| formula | space group | functional | result |
|---|---|---|---|
| Sc2SnC | P63/mmc | r2SCAN meta-GGA | ε<sub>2</sub>^inter(3 eV) 10; ε<sub>2</sub>^inter(5 eV) 7.1 |
| SrLa<sub>7</sub> | Fm-3m, no. 225 | r2SCAN meta-GGA | ε<sub>2</sub>^inter(0.5 eV) 117; ε<sub>2</sub>^inter(0.75 eV) 67; ε<sub>2</sub>^inter(1 eV) 49; ε<sub>2</sub>^inter(1.25 eV) 40; ε<sub>2</sub>^inter(1.5 eV) 24; ε<sub>2</sub>^inter(2 eV) 18 |
| La4Ge3 | I-43d | r2SCAN meta-GGA | ε<sub>2</sub>^inter(0.5 eV) 16; ε<sub>2</sub>^inter(0.75 eV) 32; ε<sub>2</sub>^inter(1 eV) 27; ε<sub>2</sub>^inter(1.25 eV) 23; ε<sub>2</sub>^inter(1.5 eV) 19; ε<sub>2</sub>^inter(2 eV) 15 |
| Mg<sub>2</sub>PdIn | P6<sub>3</sub>/mmc, no. 194 | r2SCAN meta-GGA | ε<sub>2</sub>^inter(3 eV) 13; ε<sub>2</sub>^inter(5 eV) 3.7 |
| YScPdAg | F-43m, no. 216 | r2SCAN meta-GGA | ε<sub>2</sub>^inter(3 eV) 3.6; ε<sub>2</sub>^inter(5 eV) 7.5 |
| AgZn<sub>6</sub>Al<sub>2</sub> | C2/m, no. 12 | r2SCAN meta-GGA | ε<sub>2</sub>^inter(0.5 eV) 22; ε<sub>2</sub>^inter(0.75 eV) 12; ε<sub>2</sub>^inter(1 eV) 13; ε<sub>2</sub>^inter(1.25 eV) 20; ε<sub>2</sub>^inter(1.5 eV) 32; ε<sub>2</sub>^inter(2 eV) 43 |
| La<sub>2</sub>Cu<sub>3</sub>Ga<sub>5</sub> | P-4m2, no. 115 | r2SCAN meta-GGA | ε<sub>2</sub>^inter(3 eV) 14; ε<sub>2</sub>^inter(5 eV) 7.1 |
| ordered SrPdGa<sub>0.5</sub>Al<sub>0.5</sub> | Ibam, no. 72 | r2SCAN meta-GGA | ε<sub>2</sub>^inter(0.5 eV) 57; ε<sub>2</sub>^inter(0.75 eV) 46; ε<sub>2</sub>^inter(1 eV) 17; ε<sub>2</sub>^inter(1.25 eV) 12; ε<sub>2</sub>^inter(1.5 eV) 13; ε<sub>2</sub>^inter(2 eV) 14 |
| Y<sub>4</sub>Ni<sub>11</sub>In<sub>20</sub> | C2/m, no. 12 | r2SCAN meta-GGA | ε<sub>2</sub>^inter(0.5 eV) 75; ε<sub>2</sub>^inter(0.75 eV) 46; ε<sub>2</sub>^inter(1 eV) 35; ε<sub>2</sub>^inter(1.25 eV) 26; ε<sub>2</sub>^inter(1.5 eV) 24; ε<sub>2</sub>^inter(2 eV) 20 |
| AuCu3-type YPt<sub>3</sub> | - | r2SCAN meta-GGA | ε<sub>2</sub>^inter(3 eV) 16; ε<sub>2</sub>^inter(5 eV) 11 |
| BaSrGe<sub>3</sub> | Cmmm, no. 65 | r2SCAN meta-GGA | ε<sub>2</sub>^inter(3 eV) 12; ε<sub>2</sub>^inter(5 eV) 6.8 |
| FeIr | I41/amd | r2SCAN meta-GGA | ε<sub>2</sub>^inter(3 eV) 22; ε<sub>2</sub>^inter(5 eV) 7.9 |
| Mg<sub>3</sub>Au<sub>2</sub>In<sub>3</sub> | P-62m, no. 189 | r2SCAN meta-GGA | ε<sub>2</sub>^inter(3 eV) 6.4; ε<sub>2</sub>^inter(5 eV) 1.8 |
| CoIrCuSi | F-43m, no. 216 | r2SCAN meta-GGA | ε<sub>2</sub>^inter(0.5 eV) 35; ε<sub>2</sub>^inter(0.75 eV) 51; ε<sub>2</sub>^inter(1 eV) 47; ε<sub>2</sub>^inter(1.25 eV) 46; ε<sub>2</sub>^inter(1.5 eV) 26; ε<sub>2</sub>^inter(2 eV) 15 |
| TlAgSbBr<sub>6</sub> | P-31c, no. 163 | r2SCAN+rVV10 | ε<sub>2</sub>^inter(3 eV) 2.2; ε<sub>2</sub>^inter(5 eV) 5.2 |
| Ca<sub>4</sub>ScS<sub>5</sub> | I4/mmm, no. 139 | r2SCAN meta-GGA | ε<sub>2</sub>^inter(3 eV) 0.02; ε<sub>2</sub>^inter(5 eV) 5.1 |
| ScMgZn<sub>4</sub> | P6/mmm, no. 191 | r2SCAN meta-GGA | ε<sub>2</sub>^inter(3 eV) 17; ε<sub>2</sub>^inter(5 eV) 5.8 |
| LaMg<sub>2</sub>Pd<sub>9</sub> | P4/mmm, no. 123 | r2SCAN meta-GGA | ε<sub>2</sub>^inter(0.5 eV) 54; ε<sub>2</sub>^inter(0.75 eV) 32; ε<sub>2</sub>^inter(1 eV) 27; ε<sub>2</sub>^inter(1.25 eV) 20; ε<sub>2</sub>^inter(1.5 eV) 20; ε<sub>2</sub>^inter(2 eV) 17 |
| TbZrSb | I4/mmm, no. 139 | r2SCAN+rVV10 | ε<sub>2</sub>^inter(0.5 eV) 45; ε<sub>2</sub>^inter(0.75 eV) 33; ε<sub>2</sub>^inter(1 eV) 24; ε<sub>2</sub>^inter(1.25 eV) 15; ε<sub>2</sub>^inter(1.5 eV) 14; ε<sub>2</sub>^inter(2 eV) 14 |
| RbCuScSe<sub>3</sub> | P2<sub>1</sub>/m, no. 11 | r2SCAN+rVV10 | ε<sub>2</sub>^inter(0.5 eV) 14; ε<sub>2</sub>^inter(0.75 eV) 5.7; ε<sub>2</sub>^inter(1 eV) 2.7; ε<sub>2</sub>^inter(1.25 eV) 2.3; ε<sub>2</sub>^inter(1.5 eV) 2.6; ε<sub>2</sub>^inter(2 eV) 1.8 |
| YPtZn | Cmcm, no. 63 | r2SCAN meta-GGA | ε<sub>2</sub>^inter(0.5 eV) 38; ε<sub>2</sub>^inter(0.75 eV) 37; ε<sub>2</sub>^inter(1 eV) 29; ε<sub>2</sub>^inter(1.25 eV) 24; ε<sub>2</sub>^inter(1.5 eV) 18; ε<sub>2</sub>^inter(2 eV) 13 |
| ThFe<sub>2</sub>Ge<sub>2</sub> | I4/mmm, no. 139 | r2SCAN meta-GGA | ε<sub>2</sub>^inter(3 eV) 12; ε<sub>2</sub>^inter(5 eV) 10 |
| Rh<sub>4</sub>PtZn<sub>2</sub>Ga | P4/mmm, no. 123 | r2SCAN meta-GGA | ε<sub>2</sub>^inter(0.5 eV) 62; ε<sub>2</sub>^inter(0.75 eV) 45; ε<sub>2</sub>^inter(1 eV) 49; ε<sub>2</sub>^inter(1.25 eV) 38; ε<sub>2</sub>^inter(1.5 eV) 34; ε<sub>2</sub>^inter(2 eV) 26 |
| La<sub>2</sub>Ni<sub>2</sub>In<sub>3</sub> | C2/m, no. 12 | r2SCAN meta-GGA | ε<sub>2</sub>^inter(0.5 eV) 81; ε<sub>2</sub>^inter(0.75 eV) 47; ε<sub>2</sub>^inter(1 eV) 34; ε<sub>2</sub>^inter(1.25 eV) 29; ε<sub>2</sub>^inter(1.5 eV) 24; ε<sub>2</sub>^inter(2 eV) 21 |